| crystal | symmetry | functional | energy above hull [meV/atom] | cohesive energy [eV/atom] | states at Fermi level [per eV per atom] | unenhanced Sommerfeld coefficient [mJ/(mol K²)] | density [g/cm³] | formation energy with spin-orbit coupling [eV/atom] |
|---|---|---|---|---|---|---|---|---|
| Pt6Pd2V | No. 12 | DFT (r2SCAN) | 58 | 5.45 | 1.07 | 22.59 | 17.68 | -0.222 |